{"formula": "SnSeS", "sg": "#186", "xc": "r2SCAN+rVV10", "calculated layer band gap [eV]": 1.31, "calculated layer least direct gap [eV]": 1.74, "calculated layer band gap with spin-orbit coupling [eV]": 1.18}
{"formula": "Ce(HPO₃)₂", "sg": "#164", "xc": "HSE", "calculated layer band gap [eV]": 3.30}
{"formula": "CeBiNSe₂", "sg": "#129", "xc": "HSE", "calculated layer band gap [eV]": 1.19}
{"formula": "AcBrClF", "sg": "#160", "xc": "r2SCAN+rVV10", "calculated layer band gap [eV]": 5.44, "calculated layer band gap with spin-orbit coupling [eV]": 5.26}
{"formula": "V₂MoTe₅Se", "sg": "#8", "xc": "HSE", "calculated layer band gap [eV]": 0.60}
{"formula": "SiTe₂ (silicon ditelluride)", "sg": "#14", "xc": "HSE", "calculated layer band gap [eV]": 2.06}
{"formula": "BAsO₃", "sg": "#14", "xc": "HSE", "calculated layer band gap [eV]": 6.05}
{"formula": "NaTlBeF₄", "sg": "#11", "xc": "r2SCAN+rVV10", "calculated layer band gap [eV]": 5.79, "calculated layer least direct gap [eV]": 6.14, "calculated layer band gap with spin-orbit coupling [eV]": 5.52}